PET-OMat-S (machine-learned potential) predicts that zinc-blende CdS (space group F-43m) has a volume of the unit cell (8 atoms) of 209.2 Å³.
PBEsol gives In2Au2Sn (space group P3m1) a unit cell volume of 118.9 Å³ and a number of atoms in the cell of 5.
B3LYP gives Cu2Se3 (space group Fdd2) a unit cell volume of 995.2 Å³ and a number of formula units Z of 8.
r2SCANh gives BaW2O6 (space group C2/m) a unit cell volume of 270.9 Å³, a number of formula units Z of 2 and a volume per atom of 15.05 Å³.
r2SCAN predicts that Na4TlY3O8 (space group R-3m) has a conventional cell volume (hexagonal axes, Z = 3) of 658.1 Å³.
HSE06 predicts that SrCa2CdO4 (space group I4/mmm) has a unit cell volume of 230.9 Å³ and a number of formula units Z of 2.
PBEsol gives BeMg2SSe2 (space group Imm2) a cell volume V (Z = 2) of 259.4 Å³.
r2SCAN gives La2YCuO5 (space group C2/m) a unit cell volume (Z = 4) of 626.0 Å³.
PBE predicts that InGaAsP (space group Pmc21) has a volume of the unit cell (8 atoms) of 199.8 Å³ and a volume per atom of 24.98 Å³.
LDA predicts that CaMgBiI (space group R-3m) has a unit cell volume (hexagonal axes) of 777.8 Å³ and a number of formula units Z of 6.
PBEsol predicts that TaNb2Co6Ga3 (space group Immm) has a volume of the conventional unit cell of 305.3 Å³ and a number of atoms in the cell of 24.
PBEsol predicts that In2Al2BAs4P (space group Cm) has a volume of the unit cell of 441.1 Å³, a number of atoms in the cell of 20 and a volume per atom of 22.05 Å³.
r2SCAN predicts that TaRu5Si4 (space group P4/mmm) has a volume of the unit cell of 130.0 Å³ and a number of formula units Z of 1.
PBEsol gives Ti4BNS2 (space group P-3m1) a volume of the unit cell of 98.19 Å³, a number of atoms in the cell of 8 and a volume per atom of 12.27 Å³.
PW91 predicts that LaSi2 (space group P6/mmm) has a unit cell volume (Z = 1) of 65.32 Å³.
GFN1-xTB (tight binding) gives SnSi3 (space group P3m1) a cell volume of 96.51 Å³ and a number of formula units Z of 1.
r2SCAN gives In5GaAlSb7 (space group R3m) a cell volume V (hexagonal axes, 42 atoms) of 1130 Å³.
HSEsol gives wurtzite CdTe (space group P63mc) a volume of the unit cell (Z = 2) of 136.0 Å³.
r2SCAN+SOC gives CdZn3SeTe2S (space group Pm) a unit cell volume of 209.9 Å³ and a number of atoms in the cell of 8.
PET-MAD-S 1.6 (machine-learned potential) predicts that HfNb3WC5 (space group R3m) has a volume of the conventional unit cell (hexagonal axes) of 338.9 Å³, a number of atoms in the cell of 30 and a volume per atom of 11.29 Å³.
AM05 predicts that Ba7Sr (space group Fm-3m) has a unit cell volume of 1629 Å³, a number of formula units Z of 4 and a volume per atom of 50.91 Å³.
SevenNet-l3i5 (machine-learned potential) predicts that EuCd2As2 (space group P-3m1) has a cell volume V (5 atoms) of 129.1 Å³.
PBEsol predicts that WMoN2 (space group P3m1) has a unit cell volume of 79.85 Å³ and a number of formula units Z of 2.
PBEsol gives NdNi2Si2 (space group I4/mmm) a volume of the unit cell (10 atoms) of 151.0 Å³.
r2SCAN+rVV10 gives Au2PdIn (space group I-4m2) a cell volume (8 atoms) of 137.5 Å³ and a volume per atom of 17.19 Å³.
SevenNet-l3i5 (machine-learned potential) gives Y3Sb2As (space group Immm) a volume of the conventional unit cell (12 atoms) of 339.9 Å³ and a volume per atom of 28.33 Å³.
PET-MAD-S 1.6 (machine-learned potential) gives rutile GeO2 (space group P42/mnm) a conventional cell volume of 55.87 Å³ and a number of formula units Z of 2.
r2SCAN gives Ge5TeSe4 (space group Cm) a unit cell volume (20 atoms) of 495.8 Å³.
r2SCAN+rVV10 predicts that Ba2SrTe3 (space group Immm) has a conventional cell volume (12 atoms) of 493.7 Å³.
rigid-ion Morse (force field) gives GeSi2O6 (space group C222) a cell volume V (Z = 2) of 268.0 Å³ and a volume per atom of 14.89 Å³.
PBE predicts that U4Os7Si6 (space group Im-3m) has a cell volume (34 atoms) of 553.2 Å³.
HSE06+D3 predicts that HBiSe2O6 (space group Cc) has a volume of the conventional unit cell of 609.4 Å³ and a number of formula units Z of 4.